Computed values

[r2SCAN+rVV10] Cs2Pd9Pt4Rh2Te30 in P-31m: volume of the unit cell = 1246 Å³, number of atoms in the cell = 47
[PET-OMat-S (machine-learned potential)] RuSTe in Cm: volume of the conventional unit cell = 369.6 Å³, number of atoms in the cell = 18, volume per atom = 20.53 Å³